{"formula": "AgAsF6", "sg": "R-3", "xc": "DFT (r2SCAN)", "shear modulus [GPa]": 6.5, "Young's modulus [GPa]": 17.2, "Poisson ratio": 0.33, "density [g/cm³]": 4.40, "hydrostatic bulk modulus [GPa]": 16.5, "universal anisotropy index": 11}
{"formula": "CaNi4In6", "sg": "I-42m", "xc": "DFT (r2SCAN)", "shear modulus [GPa]": 48, "Young's modulus [GPa]": 121}
{"formula": "CuAl7Ta16O48", "sg": "Cmmm", "xc": "DFT (r2SCAN)", "shear modulus [GPa]": 121, "Young's modulus [GPa]": 310}
{"formula": "Fe2CrSe4", "sg": "P-1", "xc": "DFT (r2SCAN)", "shear modulus [GPa]": 29.6, "Young's modulus [GPa]": 75.4, "Poisson ratio": 0.27, "density [g/cm³]": 5.78, "hydrostatic bulk modulus [GPa]": 50.6, "universal anisotropy index": 1.1}
{"formula": "CaGa2GeN4", "sg": "I-42m", "xc": "DFT (r2SCAN)", "shear modulus [GPa]": 63, "Young's modulus [GPa]": 165}
{"formula": "LiMnScWO6", "sg": "R3", "xc": "DFT (r2SCAN)", "shear modulus [GPa]": 79, "Young's modulus [GPa]": 202}
{"formula": "TaPt5Zn4", "sg": "P4/mmm", "xc": "DFT (r2SCAN)", "shear modulus [GPa]": 80.3, "Young's modulus [GPa]": 213, "Poisson ratio": 0.33, "density [g/cm³]": 16.2, "hydrostatic bulk modulus [GPa]": 205, "universal anisotropy index": 0.56}
{"formula": "In2Se3", "sg": "Cc", "xc": "r2SCAN+rVV10", "shear modulus [GPa]": 16, "Young's modulus [GPa]": 41}
{"formula": "C10H22N4O10", "sg": "C2", "xc": "r2SCAN+rVV10", "shear modulus [GPa]": 7.4, "Young's modulus [GPa]": 20.6, "Poisson ratio": 0.39, "density [g/cm³]": 1.53, "hydrostatic bulk modulus [GPa]": 29.9, "universal anisotropy index": 5.9}
{"formula": "CaIr4Bi12", "sg": "Im-3", "xc": "r2SCAN+rVV10", "shear modulus [GPa]": 39.9, "Young's modulus [GPa]": 104, "Poisson ratio": 0.30, "density [g/cm³]": 11.9, "hydrostatic bulk modulus [GPa]": 87.3, "universal anisotropy index": 0.68}
{"formula": "Fe6CoIrPt", "sg": "P-3m1", "xc": "DFT (r2SCAN)", "shear modulus [GPa]": 90, "Young's modulus [GPa]": 235}
{"formula": "Y2Ge3", "sg": "Immm", "xc": "DFT (r2SCAN)", "shear modulus [GPa]": 51, "Young's modulus [GPa]": 126}